DFT results

Ti₃Pt₃Ge₂C (I4̄m2) / PBEsol / E_form: -0.40 eV atom⁻¹
Cu₃(AsO₄)₂ (copper(II) orthoarsenate) (P1̄) / r2SCAN / E_form: -1.08 eV atom⁻¹ [experiment: Cu3(AsO4)2 (P21/c): formation enthalpy -1522.6 kJ/mol (298 K)]
MgNi₂Ga (Fm3̄m) / r2SCAN / E_form: -0.30 eV atom⁻¹
La2Au9Zn3 (C222) / r2SCAN / E_form: -0.56 eV atom⁻¹
CoCuSn4 (C2/c) / r2SCAN / E_form: 0.14 eV atom⁻¹
BaSiO₃ (barium metasilicate) (R3̄m) / HSE06 / E_form: -2.83 eV atom⁻¹ [experiment: BaSiO3 (P212121): formation enthalpy -389.18 kcal/mol, or -3.3753 eV/atom (298 K)]
infinite-layer YNiO₂ (P4/mmm) / mBEEF (remark: doubtful) / E_form: -2.39 eV atom⁻¹
Zr₂PI₂ (P3̄m1) / r2SCAN+rVV10 / E_form: -1.34 eV atom⁻¹
V₆NiSb (Pm3̄) / r2SCAN / E_form: -0.12 eV atom⁻¹
LaRuGa (P4/nmm) / r2SCAN / E_form: -0.60 eV atom⁻¹
Li₂ZnSiO₄ (lithium zinc orthosilicate) (Pmn2₁) / r2SCAN / E_form: -2.50 eV atom⁻¹
YAu₃ (Pmmn) / r2SCAN+rVV10, corrected for spin-orbit coupling / E_form: -0.75 eV atom⁻¹
PbVO₂(SeO₃)F (Pbca) / rVV10 / E_form: -1.85 eV atom⁻¹
C₁₈H₁₆N₂ (P1̄) / r2SCAN+rVV10 / E_form: 0.01 eV atom⁻¹
Li₃HfV₂S₆ (C2/m) / r2SCAN / E_form: -1.55 eV atom⁻¹
Ti₃Cu₃O (Fd3̄m) / r2SCAN / E_form: -0.91 eV atom⁻¹
Au₃NbS₂Se₂ (Cmm2) / PET-OMat-S (machine-learned potential) / E_form: -0.35 eV atom⁻¹
LaAcI₅ (P2₁/m) / r2SCAN+rVV10 / E_form: -1.74 eV atom⁻¹
Rb₂LiCrH₆ (P3̄m1) / WC / E_form: -0.22 eV atom⁻¹
FeNi₂Ge₃ (Pnma) / r2SCAN / E_form: -0.14 eV atom⁻¹
Sc2Pt2Pd2ZnCd (P-4m2), 2 + 2 superlattice / vdW-DF-cx (remark: doubtful: it includes the strain energy of another functional's geometry) / E_form: -0.93 eV atom⁻¹
NiRh4Pt3 (I4/mmm) / r2SCAN / E_form: -0.03 eV atom⁻¹
PbAl2Sb2O7 (R32) / r2SCAN / E_form: -2.14 eV atom⁻¹
BaSeO₄ (barium selenate) (P2₁/c) / r2SCAN / E_form: -1.87 eV atom⁻¹ [experiment: BaSeO4 (Pnma): formation enthalpy -280 kcal/mol (298 K)]
YPtAu2 (I4/mmm) / r2SCAN / E_form: -0.83 eV atom⁻¹
Rh₆ZnAs₄ (P6̄m2) / r2SCAN / E_form: -0.46 eV atom⁻¹
Hf₂Zr₄BC₃ (C2) / r2SCAN / E_form: -0.77 eV atom⁻¹
GeSbS₃ (R3̄) / SevenNet-l3i5+D3(BJ) (machine-learned potential) / E_form: -0.36 eV atom⁻¹
Ba₃CaSn₂O₉ (P3̄m1) / MACE-MPA-0 (machine-learned potential) / E_form: -2.29 eV atom⁻¹
Ni2Pt2Al5Si3 (Fmm2) / LDA (remark: doubtful: it includes the strain energy of another functional's geometry) / E_form: -0.65 eV atom⁻¹
LuScSe₂ (P6̄m2), superlattice with a 2 + 2 repeat / PBEsol / E_form: -1.68 eV atom⁻¹
Ru₃PdAl₄ (Pmmm) / r2SCAN / E_form: -0.83 eV atom⁻¹